Computed values

We ran r2SCAN meta-GGA on Mg5MnSe6 (space group C2/m) and found that its Mn-site Vzz is -0.018 ×10²¹ V/m², its η of the EFG at Mn is 0.33, its Mn quadrupolar coupling magnitude is 0.147 MHz and its Mn NQR frequency ν_NQR (highest line) is 0.043 MHz.